{"compound": "MgLa5", "space_group": "R32", "method": "r2SCAN", "G-modulus [GPa]": 13.0, "elastic modulus (E) [GPa]": 33.1, "negative ratio of transverse to axial strain": 0.27, "ρ_calc [g/cc]": 5.71, "B [GPa]": 24.2, "A^U": 0.01}
{"compound": "TaIrY2O7", "space_group": "Imma", "method": "r2SCAN", "G-modulus [GPa]": 100, "elastic modulus (E) [GPa]": 258}
{"compound": "HfPtGa5", "space_group": "P4/mmm", "method": "r2SCAN", "G-modulus [GPa]": 34.9, "elastic modulus (E) [GPa]": 95.2, "negative ratio of transverse to axial strain": 0.36, "ρ_calc [g/cc]": 9.97, "B [GPa]": 115, "A^U": 0.24}
{"compound": "Co3Hf2Sc2", "space_group": "R-3m", "method": "r2SCAN", "G-modulus [GPa]": 57.9, "elastic modulus (E) [GPa]": 147, "negative ratio of transverse to axial strain": 0.27, "ρ_calc [g/cc]": 8.63, "B [GPa]": 105, "A^U": 0.65}
{"compound": "WSnMnO6", "space_group": "P-31c", "method": "r2SCAN+U", "G-modulus [GPa]": 55.2, "elastic modulus (E) [GPa]": 144, "negative ratio of transverse to axial strain": 0.31, "ρ_calc [g/cc]": 6.91, "B [GPa]": 114, "A^U": 0.69}
{"compound": "spinel cadmium ferrite", "method": "r2SCAN+U", "G-modulus [GPa]": 51, "elastic modulus (E) [GPa]": 139}
{"compound": "BiScBa", "space_group": "I4/mmm", "method": "r2SCAN+rVV10", "G-modulus [GPa]": 19.9, "elastic modulus (E) [GPa]": 50.9, "negative ratio of transverse to axial strain": 0.28, "ρ_calc [g/cc]": 6.34, "B [GPa]": 38.0, "A^U": 1.1}
{"compound": "AgPdMg2", "space_group": "P4/mmm", "method": "r2SCAN", "G-modulus [GPa]": 31.6, "elastic modulus (E) [GPa]": 84.2, "negative ratio of transverse to axial strain": 0.33, "ρ_calc [g/cc]": 6.46, "B [GPa]": 83.1, "A^U": 2.8}
{"compound": "Rh2BiAsTe2", "space_group": "P21", "method": "r2SCAN+rVV10", "G-modulus [GPa]": 70, "elastic modulus (E) [GPa]": 176}
{"compound": "La2Ir3Al", "space_group": "R-3m", "method": "r2SCAN", "G-modulus [GPa]": 51.2, "elastic modulus (E) [GPa]": 138, "negative ratio of transverse to axial strain": 0.35, "ρ_calc [g/cc]": 12.7, "B [GPa]": 148, "A^U": 1.6}
{"compound": "Sn3Ge5Si2O20", "space_group": "Cmm2", "method": "r2SCAN", "G-modulus [GPa]": 137, "elastic modulus (E) [GPa]": 347}
{"compound": "C3H5CdNO2S", "space_group": "P212121", "method": "r2SCAN+rVV10", "G-modulus [GPa]": 18.7, "elastic modulus (E) [GPa]": 48.0, "negative ratio of transverse to axial strain": 0.28, "ρ_calc [g/cc]": 3.07, "B [GPa]": 35.4, "A^U": 0.39}